{"compound": "Ca3LaP3", "space_group": "P213, No. 198", "method": "DFT (r2SCAN)", "K/G": 1.66, "longitudinal elastic wave velocity (v_l) [km s⁻¹]": 5.39, "sound velocity v_T (shear mode) [km s⁻¹]": 3.12, "Debye velocity [km s⁻¹]": 3.46, "θ_D [K]": 354, "minimum lattice thermal conductivity κ_min [W m⁻¹ K⁻¹]": 0.76}
{"compound": "AgAu2AlTe4", "space_group": "I-42m, No. 121", "method": "r2SCAN+rVV10", "electronic density of states at the Fermi level N(E_F) [per eV per atom]": 0.61}
{"compound": "K2LiPuBr6", "space_group": "P21/c, No. 14", "method": "r2SCAN+U", "spontaneous magnetization [T]": 0.18}
{"compound": "Ti2CoRhCu2", "space_group": "C2/m, No. 12", "system": "(2,2) superlattice", "method": "DFT (PBEsol)", "V/N [Å3/atom]": 13}
{"compound": "V14MoAl", "space_group": "P4/mmm, No. 123", "method": "DFT (r2SCAN)", "remark": "metallic, and in good metals electrons carry most of the heat", "K/G": 4.03, "longitudinal elastic wave velocity (v_l) [km s⁻¹]": 5.49, "sound velocity v_T (shear mode) [km s⁻¹]": 2.37, "Debye velocity [km s⁻¹]": 2.68, "θ_D [K]": 334, "minimum lattice thermal conductivity κ_min [W m⁻¹ K⁻¹]": 1.0}
{"compound": "xifengite (Fe5Si3)", "system": "vanadium dopant on a Fe site (8-fold site), 1 out of 20", "method": "DFT (PBEsol)", "length of lattice vector a [angstrom]": 6.640, "cell parameter along the c axis [angstrom]": 4.636, "mean distance between the dopant and its 8 nearest neighbours [angstrom]": 2.384, "volume change per atom [%]": 1.189}
{"compound": "(XeF2)(IF5)", "space_group": "I4/m, No. 87", "method": "r2SCAN+rVV10", "ΔH_f [eV per atom]": -1.4}
{"compound": "KTa(PO4)2", "space_group": "P-3", "method": "DFT (r2SCAN)", "number of 2p electrons per oxygen atom in filled states": 5.0, "occupied O 2p band center relative to the valence band maximum [eV]": -2.79}